DFT results

CdIn2S4 in Fd-3m
functional: an optimally tuned hybrid (PBE-based, with a spin-orbit correction)
calculated excess of the least direct gap over the band gap, by the optimally tuned hybrid: 0.12 eV

Ba4PbO5 in I4, +1% biaxial strain in the (001) plane
functional: GW (G0W0@HSE06)
calculated band gap: 3.81 eV